Computed values

Formula	Symmetry	Theory	Result
RhIr3Ga4	P4/mmm	r2SCAN	conventional cell volume 110.2 Å³; number of formula units Z 1; volume per atom 13.78 Å³
RhPdZnGa	F-43m	PET-MAD-S 1.6 (machine-learned potential)	unit cell volume 219.0 Å³; number of atoms in the cell 16
NdPt2B2C	I4/mmm	r2SCAN	volume of the unit cell 158.8 Å³; number of formula units Z 2
CaWON2	P2_1	r2SCAN	volume of the conventional unit cell 242.8 Å³; number of atoms in the cell 20
Pd	Fm-3m	GFN1-xTB (tight binding)	unit cell volume 63.32 Å³; number of atoms in the cell 4
Si3Ge5	P-43m	PBE	unit cell volume 179.2 Å³; number of formula units Z 1
InBN2	P-6m2	LDA	unit-cell volume 65.57 Å³; number of formula units Z 1
Pb3Zr2O7	I4/mmm	PBEsol	unit cell volume 358.3 Å³; number of atoms in the cell 24
ZrPtAs2Br2	Pm	rVV10	unit cell volume (Z = 1) 143.8 Å³
Fe4Co3	R-3m	r2SCAN	conventional cell volume (hexagonal axes, Z = 3) 239.2 Å³
SrTaN2	R-3m	r2SCAN	volume of the conventional unit cell (hexagonal axes, Z = 3) 158.0 Å³
CdHgGeSe4	I-4	WC	volume of the conventional unit cell (14 atoms) 355.2 Å³
Rh2PdAl3	P4/mmm	PET-OMAD-S (machine-learned potential)	unit cell volume (6 atoms) 80.62 Å³
Hf3SbAs2	P6_3/mmc	r2SCAN	conventional cell volume 252.1 Å³; number of formula units Z 2
Mg2GeSiP4	I-4	HSE06	cell volume V 342.5 Å³; number of formula units Z 2
Bi2Sb2Te3Se3	R3m	HSE06+D3	unit cell volume (hexagonal axes) 862.2 Å³; number of formula units Z 3